Simulation summary

* La3Pd2Ga9 (space group Immm): r2SCAN nearest neighbours (Pd–Ga) 2.58 Å, nearest neighbours (Ga–Ga) 2.60 Å, nearest neighbours (La–Ga) 3.17 Å
* Sr4PtO6 (space group R-3c): GW (G0W0 from r2SCAN) calculated least direct gap 4.46 eV, quasiparticle weight at valence top 0.77, quasiparticle weight at conduction bottom 0.78, calculated band gap with spin-orbit coupling 4.41 eV, calculated least direct gap with spin-orbit coupling 4.41 eV
* AgSnO(PO4) (space group C2/c), O_i: HSE06 (remark: further charges may be stable) transition level above valence band (-1/-2) 2.01 eV, transition level below conduction band (-1/-2) 1.19 eV
* Cu4Ag2Al9 (space group C2/m), +0.75% uniaxial strain along [010]: N12 density of states within about 0.4 eV of the Fermi level 0.328 states/eV per atom, energy relative to the unstrained cell 0.236 meV/atom, uniaxial stress, positive in tension 0.989 GPa
* MgCd3Te4 (space group Amm2), Cd on Te's site, site 4d at 0 0.25 0.88, in the growth that favours it most: r2SCAN+rVV10 with HSE06 band edges (remark: further charges may be stable) formation energy with Fermi level at valence band top (charge +2) 0.43 eV, formation energy with Fermi level at valence band top (charge +1) 1.45 eV, formation energy with Fermi level at valence band top (charge 0) 2.38 eV, formation energy with Fermi level at valence band top (charge -1) 4.15 eV, formation energy with Fermi level at valence band top (charge -2) 6.40 eV
* Hf2Ni(1 1 1) surface (space group I4/mcm), no spin: r2SCAN surface energy 2.1 J/m²
* MgIrB (space group P-6m2): r2SCAN sunlight absorbed by an opaque piece 30 %, width of hyperbolic range 0.46 eV, mean interband ε2 from 800 to 2500 nm 24
* SrLa2O4 (space group Fd-3m): r2SCAN energy of formation -3.4 eV per atom
* HfFe4Ga (space group F-43m): r2SCAN shear modulus 66.9 GPa, Young's modulus 167 GPa, Poisson ratio 0.25, density 9.67 g/cm³, hydrostatic bulk modulus 109 GPa, universal anisotropy index 0.71
* HfNi12Ga3 (space group P4/mmm): r2SCAN with spin–orbit coupling orbital moments (spins along c, Hf) -0.002 μB, orbital moments (spins along a, Hf) -0.002 μB
* MoO3 (space group Pc): r2SCAN with spin–orbit coupling undoped conductivity over relaxation time (best conducting, 900 K) 0.0013 ×10¹⁸ per Ω m s, undoped conductivity over relaxation time (second, 900 K) 0.00075 ×10¹⁸ per Ω m s, undoped conductivity over relaxation time (third, 900 K) 1.6e-06 ×10¹⁸ per Ω m s
* Hf6SnBi (space group Pm-3): r2SCAN plasma frequency 3.91 eV, rms Fermi velocity 3.24 ×10⁵ m/s, resistivity times mean free path 11.2 ×10⁻¹⁶ Ω m²
* As3P (space group Cmcm): r2SCAN electrons per atom (filled shells, As 4s) 1.8, band centre from the Fermi level (filled shells, As 4s) -11.15 eV, electrons per atom (filled shells, As 4p) 3.2, band centre from the Fermi level (filled shells, As 4p) -4.28 eV, electrons per atom (filled shells, P 3p) 3.3, band centre from the Fermi level (filled shells, P 3p) -4.21 eV
* kröhnkite (Na2Cu(SO4)2·2H2O): r2SCAN effective density of valence states at 300 K 5.4e+20 per cm³, distance to the next valence band of its spin 0.00 eV, distance to the valence top of the other spin 0.24 eV
* Cu2Au4ZnIn (space group R-3m): r2SCAN absorption of a small sphere in water (400 to 700 nm) 23 μm²/μm³, absorption of a small sphere in water (700 to 1350 nm) 0.93 μm²/μm³
* Ti2NiRh5 (space group Pbam): r2SCAN elastic constant (C11) 444 GPa, elastic constant (C12) 113 GPa, elastic constant (C13) 183 GPa, elastic constant (C22) 437 GPa, elastic constant (C23) 187 GPa, elastic constant (C33) 367 GPa
* CaAl2Si2 (space group P6_3/mmc), Al_i^0, 30-atom cell, from the pure elements: PET-OMAD-S (machine-learned potential) defect formation energy 1.0 eV
* PuSb4O12 (space group Im-3): r2SCAN+U field gradient's asymmetry (O) 0.49, quadrupole coupling size (O) 7.33 MHz, highest NQR line (O) 2.11 MHz
* Cu2NiO4 (space group C2/c): r2SCAN+U mean electron mass 5.20 electron masses
* Co5Ni (space group Cm): r2SCAN states at the Fermi level 0.78 per eV per atom
* ordered W0.5Mo0.5S2 (space group P-6m2): r2SCAN with spin–orbit coupling (remark: The undoped crystal's own electrons and holes change the coefficient by 10 μV/K or more up to 10¹⁸ per cm³ at 900 K, and the second set's often at heavier doping and lower temperature too. Those values hang on the gap, and on giving electrons and holes the same relaxation time. r2SCAN usually makes a gap too narrow. HSE06 gives these bands a gap of 1.34 eV) undoped Seebeck coefficient (a, 600 K) -143 μV/K, undoped Seebeck coefficient (a, 900 K) -68 μV/K, undoped Seebeck coefficient (c, 600 K) 239 μV/K
* ordered Cd0.25Zn0.75S0.5Se0.5 (space group R3m): PBEsol volume 22 Å³ per atom
* Ra2CaWO6 (space group Fm-3m): r2SCAN energy of formation -3.0 eV per atom
* ordered Hf0.5Zr0.5Se0.5S2.5 (space group Pm), negative charge carriers (e⁻): HSE06 with spin–orbit coupling Seebeck coefficient at 600 K (doping 1e+18 per cm³) -632 μV/K, Seebeck coefficient at 600 K (doping 1e+19 per cm³) -434 μV/K, Seebeck coefficient at 600 K (doping 1e+20 per cm³) -244 μV/K, Seebeck coefficient at 600 K (doping 1e+21 per cm³) -88 μV/K